First-principles data

crystal  space group  system  functional  remark  result  expt.
Cu4 Ge4 Li1 Mg4  P-43m  -  r2SCAN+rVV10, for the best-conducting or the mean polarisation  -  lowest plasmon energy for the most conductive or the average polarisation 1.98 eV  -
Ca1 Se2 Sn1  R-3m  -  r2SCAN+rVV10  -  mh* (ab plane) 0.33 m₀; effective mass of holes in the c direction 0.26 m₀  -
Ag4 Au3  C2/m  -  r2SCAN  -  D(EF) with spin-orbit interaction 0.25 per eV per atom  -
As1 Hf1 Sb1 Ti1  P-3m1  antimony-121 Mössbauer spectra  r2SCAN  -  isomer shift at Sb nuclei (InSb standard) 1.38 mm/s; quadrupole coupling eQV_zz at the Sb site 1.66 mm/s; electric field gradient Vzz at Sb -3.79 ×10²¹ V/m²; EFG asymmetry parameter η at the Sb site 0.00  -
Al1 Co1 Mn1 Pd1  F-43m  -  r2SCAN  -  electronic DOS at the Fermi energy 0.23 per eV per atom  -
amorphous La0.6Si0.4O1.7 on 4H-SiC  -  -  dielectric-dependent PBE0  a learned potential made the glass  calculated gate dielectric bandgap 6.510 eV  -
I6 In1 K2 Pr1  R3  -  r2SCAN+rVV10  -  electric field gradient Vzz at In 1.25 ×10²¹ V/m²; EFG asymmetry parameter η at the In site 0.00; size of the In NMR quadrupolar coupling CQ 23.4 MHz; position of the highest-frequency peak in the indium NQR spectrum 3.89 MHz  -
S3 Se2 Te1 Ti3  P1  -  HSE06+D3(BJ)  doubtful: it includes the strain energy of another functional's geometry  formation energy -1.32 eV atom⁻¹  -
Bi2SeS2  R-3m  -  r2SCAN+rVV10  -  mean Bader effective charge QB of Bi 1.26 e; mean Bader effective charge QB of Se -0.91 e; mean Bader effective charge QB of S -0.80 e  -
amorphous Al53Si28Li11Sr8 oxide  -  -  r2SCAN+rVV10  a learned potential made the glass; this method failed its lab check; its conductivities tend to be low  Allen-Feldman thermal conductivity at 300 K 1.03 W/m-K; thermal diffusivity at 300 K 0.482 mm²/s  -
Ba1 Br6 Cs1 Sc1  P-31c  -  r2SCAN+rVV10  -  formation energy -2.12 eV atom⁻¹  -
orthorhombic MoO3(100) on orthorhombic BaI2(100)  -  -  r2SCAN+rVV10 with HSE06 band edges  -  Ev(film) - Ev(substrate) -1.83 eV; Ec(film) - Ec(substrate) -2.52 eV  -
Ni14IrGa  Amm2  -  r2SCAN+SOC  -  orbital moment per Ga atom (M ∥ a) 0.002 μ_B  -
L12 NbIr3(100) on top of cubic NbN(100)  -  -  r2SCAN+rVV10  -  work of separation (WoS) 3.75 J/m^2; shortest interatomic distance across the interface 2.18 Å  -
Ga1 In3 Sc12  P4/mmm  -  r2SCAN  -  magnetic moment 0.47 μB per atom  -
Ni2 Te1  P63/mmc  -  SevenNet-l3i5 (machine-learned potential)  -  V/N 15.9 A^3/atom  -
Sm4O4Se3  Amm2  at 300 K  r2SCAN  -  median mean free path Λ of thermal energy carriers 19 nm; median speed of heat-carrying phonons 2.3 km/s; median relaxation time of heat-carrying phonons 9.9 ps  -
Ba3 O26 Si4 Ta6  P-62m  -  r2SCAN shifted to the HSE06 gap  -  long-wavelength index of refraction 1.91; clamped-ion dielectric permittivity ε(∞) 3.63; refractive index at 589 nm 1.95; long-wavelength Δn 0.087; double refraction for 589 nm light 0.100; Abbe number Vd 32  -
Cd1 Ho4 Rh1  F-43m  -  r2SCAN  -  ε′(633 nm) 2.8; imaginary permittivity ε″ at 633 nm 19  -
C10H17ON  P1  -  r2SCAN+rVV10  -  mean Bader effective charge QB of C 0.17 e; mean Bader effective charge QB of H 0.05 e; mean Bader effective charge QB of O -1.17 e; mean Bader effective charge QB of N -1.35 e  -
Mo1 N4 Ra3  Pbca  -  r2SCAN  -  magnetic moment 0.00 μB per atom  -
In0.0625Al0.9375As/InP0.6875Sb0.3125 on InP(001)  -  -  HSE06+SOC  -  Ec(second layer) - Ec(first layer) -0.410 eV; calculated band gap of the first layer 1.660 eV  -
ferroelectric LiTaO3  -  -  HSE06  -  Debye characteristic temperature 533 K  Debye temperature 452 K (single crystal, diffraction)
In2BiTe  R-3m  -  r2SCAN  -  V/N 30.4 A^3/atom  -